Calculations on CaZn3Ge2 (calcium zinc germanide) (#12) with DFT (r2SCAN) yield an occupation n_3d per Zn atom of 10, a mean energy of the filled zinc 3d states measured from the Fermi level of -8.04 eV, an occupation n_4s per Ge atom of 1.7, a mean energy of the filled germanium 4s states measured from the Fermi level of -9.05 eV, an occupation n_4p per Ge atom of 4.0 and a mean energy of the filled germanium 4p states measured from the Fermi level of -3.31 eV.
Calculations on intermetallic ZrCr4Co (#123) with r2SCAN+rVV10 (remark: doubtful: the run may have ended in a false, metastable or unconverged electronic or spin state) yield a density of electronic states g(E) within roughly 0.2 eV on either side of the Fermi level of 1.013 states/eV per atom, a spin polarization near the Fermi level of -36.66 % and a maximum local spin moment of 2.788 Bohr magnetons.
Calculations on MnSb2F12 (#2) with r2SCAN+U+rVV10 yield a distance to the convex hull of 0.0 meV per atom, a density of 4.38 g cm⁻³ and a heat of formation with spin-orbit effects included of -2.586 eV atom⁻¹.
With r2SCAN+U, we obtain for Ni2VO3(PO4) (Cm) a bulk elastic modulus of 136 GPa.
Calculations on CdCN2 (#122) with GAM yield a mean clamped-ion dielectric constant of 3.327, a directionally averaged long-wavelength refractive index of 1.824 and a birefringence (n_e − n_o) of 0.399.
Calculations on the (110) surface of MgZn3S4 (I-42m) (ending in MgZnS2 over Zn2S2, from the bulk band edges) with hybrid DFT (HSE06) yield a surface IP of 6.70 eV.
Calculations on amorphous Ni65Zn35 with DFT (r2SCAN) (remark: a learned potential made the glass; some cells are partly ordered; this method failed its lab check) yield a total thermal conductivity k (600 K) of 18.0 W m-1 K-1.
Calculations on M-Ta3LiO8 with hybrid DFT (HSE06) yield a largest principal value of the lattice thermal conductivity tensor at 300 K (HSE06, phonon BTE) of 3.36 W m-1 K-1.